Formula	Method	Remark	Vibrational entropy at 300 K [k_B per atom]	Zero-point energy [meV/atom]
amorphous Si59N36H5 at 2.569 g/cm³	r2SCAN+rVV10	a learned potential made the glass	1.61	97.2